tetragonal NpAgCs2O6 (space group I4/mmm) by r²SCAN → energy above hull 67 meV/atom, cohesive energy 4.42 eV/atom, density 6.55 g/cm³, formation energy with spin-orbit coupling -1.898 eV/atom
triclinic CuTiP2O8 (space group P1) by r²SCAN+U → energy above hull 45 meV/atom, density 3.47 g/cm³